When LuBO3 (P21/c) is calculated with r²SCAN, the net magnetic moment is 0.00 μB/formula unit.